Calculated properties

crystal	symmetry	functional	remark	net moment [μB per atom]
Nb5Sb4	I4/m	DFT (PBEsol)	-	0.00
AmPO4	P21/c	r2SCAN meta-GGA	-	1.00
Nd₃SiN₃	P2₁/m, monoclinic	r2SCAN meta-GGA	4f moments left out	0.00
Ga₃Ni₄Y₂Ge	P4̄m2, tetragonal	r2SCAN meta-GGA	-	0.07